Ir2O12Y5 (space group C2/m, No. 12), (11-2) slab, terminated by O over IrO4, from the bulk band edges
functional: DFT (r2SCAN)
surface ionization potential (IP): 4.69 eV

Ag2HgS2Se2Sn (space group C2, No. 5)
functional: r2SCAN+rVV10
average Bader charge of Ag: 0.38 e
average Bader charge of Hg: 0.51 e
average Bader charge of Sn: 1.42 e
average Bader charge of Se: -0.58 e
average Bader charge of S: -0.77 e

monoclinic Eu2O4Si
functional: DFT (r2SCAN)
saturation magnetization: 1.68 T
energy by which FM order is favored over the best competing order: 6 meV per magnetic atom
observed: Eu2O4Si (orthorhombic, Pnma): saturation moment per atom 1.71 μB (powder, 0 K)

B2 AuY
functional: r2SCAN+D4
formation energy per atom: -0.91 eV per atom

Ba2N6BrCl (space group Pm)
functional: HSE06+BSE
Eb^exc of the direct-exciton ground state: 2.446 eV
589 nm refractive index with excitonic contributions included: 1.933

Ba11SnO12 (space group Cm), partner: Au(111)
functional: DFT (r2SCAN)
r²SCAN adhesion energy per unit area on gold (111): 0.42 J m-2
Wad/W_coh with Au(111) (r2SCAN): 0.24
interfacial energy with Au(111) (r2SCAN): 0.96 J m-2

Ce3O12SrTi4 (space group Pm, No. 6)
functional: r2SCAN+U
saturation magnetization: 0.28 T

GdH2I4La (space group P-6m2, No. 187)
functional: hybrid DFT (HSE06)
calculated band gap Eg: 3.69 eV

CCaMnO6Si (space group R3, No. 146)
functional: hybrid DFT (HSE06)
calculated band gap Eg: 4.28 eV

Ca2Cu2Ni (space group Immm, No. 71)
functional: DFT (r2SCAN)
remark: metallic, and in good metals electrons carry most of the heat
Pugh's ratio B/G: 2.44
speed of longitudinal sound waves: 4.54 km s⁻¹
transverse wave speed cT: 2.33 km s⁻¹
average sound velocity: 2.61 km s⁻¹
characteristic Debye temperature Θ: 291 K
glass limit of κ_lat: 0.72 W/(m·K)

Ni3TiS4 (space group P-43m)
functional: DFT (r2SCAN)
electronic DOS at the Fermi energy: 0.33 per eV per atom

Ag2Ba4O (space group I4/mmm, No. 139)
functional: DFT (r2SCAN)
Ag-site Vzz: 4.83 ×10²¹ V/m²
η of the EFG at Ag: 0.00
O-site Vzz: 4.21 ×10²¹ V/m²
η of the EFG at O: 0.00
O quadrupolar coupling constant CQ (absolute value): 2.61 MHz
highest zero-field quadrupole resonance frequency of the O nuclei: 0.782 MHz

Ge4Sn5SiC6 (space group Cm)
functional: DFT (r2SCAN)
formation energy per atom: 0.60 eV per atom

Rb2PdH2 (space group I4/mmm), (001) surface, 6.3 Å film
functional: hybrid DFT (HSE06)
surface electron affinity: 0.56 eV

tetragonal NaMgAs(001)/trigonal HfS2(0001)
functional: r2SCAN+rVV10
W_sep: 0.48 J m-2
shortest nearest-neighbour distance across the interface: 2.90 Å
dipole-induced potential shift at the interface: -2.20 eV

CeIrSi2 (space group Cmcm, No. 63)
functional: DFT (r2SCAN)
maximum magnetic moment on an individual atom: 0.67 Bohr magnetons
saturation magnetization: 0.00 T
magnitude of the spin polarization at the Fermi level: 0.00 %
energy by which FM order is favored over the best competing order: -5 meV per magnetic atom